First-principles data

Cu2ZnGeTe2S2 in Fmm2 | HSE06 | computed band gap: 0.44 eV
yttrium palladium fluoride YPdF6 in P-1 | r2SCAN | distance to the next valence band of its spin: 1.02 eV
RuNiSrSiGe in C2221 | vdW-DF-cx (remark: doubtful: it includes the strain energy of another functional's geometry) | energy of formation: -0.57 eV/atom
CoRu4Ir intermetallic in Amm2 | r2SCAN + SOC | orbital moments (spins along c, Co): 0.069 μB | orbital moments (spins along a, Co): 0.072 μB
magnesium heptaboride in Imma, nitrogen at an interstitial site (N(i)) | r2SCAN | volume that one added N atom takes up: 10.7 Å³ | change of the cell's net moment with one N atom added: 0.00 μB
orthorhombic Cu3AsS4(010) grown on cubic GeTe(111) | r2SCAN+rVV10 | work of separation: 0.44 J/m² | shortest distance across: 2.17 Å | interface dipole: 0.65 eV
InGaAs2 in I-42d, holes | r2SCAN + SOC (remark: The undoped crystal's own electrons and holes change the coefficient by 10 μV/K or more up to 10¹⁸ per cm³ at 600 K and up to 10¹⁹ at 900 K, and the second set's often at heavier doping and lower temperature too. Those values, of which some even have their sign reversed, hang on the gap, and on giving electrons and holes the same relaxation time. r2SCAN usually makes a gap too narrow. HSE06 gives these bands a gap of 0.80 eV) | highest power factor over relaxation time (with a coefficient of at least 100 microvolt per K, 300 K): 5.8 ×10¹⁰ W/(m K² s) | highest power factor over relaxation time (with a coefficient of at least 100 microvolt per K, 600 K): 27 ×10¹⁰ W/(m K² s)
alpha-aluminium oxide in R-3c, chlorine–hydrogen defect pair (Cl(O)–H(i)) | HSE06 (remark: a lower state of Cl_O–H_i(+3) may be missing) | binding energy (positive if they attract) (Cl_O(+1) + H_i(+1) + h⁺ → Cl_O–H_i(+3)): 0.67 eV
Cd2Ge2As3P in C2 | HSE06 + SOC | undoped Seebeck coefficient with scattering by density of states (600 K): -701 μV/K | undoped Seebeck coefficient with scattering by density of states (900 K): -464 μV/K
Ba5Ge2N6 in C2/c | r2SCAN | distance to the next valence band: 0.00 eV
LaNiCuZn2 intermetallic in Imm2 | r2SCAN | nearest neighbours (Ni–Zn): 2.45 Å | nearest neighbours (Cu–Zn): 2.49 Å | nearest neighbours (La–Ni): 3.07 Å
monolayer PtS2 on Ni(111) | r2SCAN+rVV10 | unrelaxed work of separation: 1.76 J/m² | spacing: 1.98 Å | work function of the contact: 5.03 eV | change of vacuum level on adding the sheet: 0.318 eV
Cu2AuAl in P4/mmm | r2SCAN | nearest neighbours (Au–Al): 2.67 Å | nearest neighbours (Cu–Cu): 2.67 Å
ScCd2SbO6 in R3 | r2SCAN | volume: 12.2 Å³/atom
Sr2RhGa2 intermetallic in C2/m | r2SCAN | nearest neighbours (Rh–Ga): 2.49 Å | nearest neighbours (Sr–Ga): 3.19 Å
rhombohedral NdAlO3(11-20)/orthorhombic Y3TaO7(100) heterointerface | r2SCAN+rVV10 with HSE06 band edges (remark: 4f levels left out) | valence offset (film less substrate): 0.07 eV | conduction offset (film less substrate): 0.68 eV